First-principles data

AsSeBr (R3m) was studied in HSE06+D3(BJ), where its lowest optical phonon at the zone centre (negative if imaginary) equals 87.52 cm⁻¹.
Ru2VSi (Fm-3m) was studied in AM05, where its formation energy equals -0.61 eV per atom.
Within r2SCAN+D4, monoclinic tungsten violet oxide is found to have a magnetic moment of 0.00 μB per atom.
Within HISS, stannite CZGS (I-42m) (+1.6% uniaxial strain along [001]) is found to have a theoretical smallest direct gap of 2.381 eV, an energy relative to the unstrained cell of 0.984 meV/atom and a uniaxial stress, positive in tension of 1.070 GPa. Measurements on unstrained Cu2ZnGeS4 (stannite, I-42m) find a band gap of 2.25 eV (300 K, direct).
NiCuZn (Imm2) was studied in r²SCAN, where its interband ε2 (3 eV) equals 9.8 and its interband ε2 (5 eV) equals 7.5.
Within r²SCAN, Ba3Au2Zn2 (Immm) is found to have an elastic constant (C11) of 43.1 GPa, an elastic constant (C12) of 26.6 GPa, an elastic constant (C13) of 23.9 GPa, an elastic constant (C22) of 52.5 GPa, an elastic constant (C23) of 26.1 GPa and an elastic constant (C33) of 31.7 GPa.
Ta4ZnSi (I422) was studied in r²SCAN, where its volume equals 16.2 Å³ per atom.
Within r²SCAN, ZrTi4Ni2 (Cmmm) is found to have a bulk modulus of 135 GPa.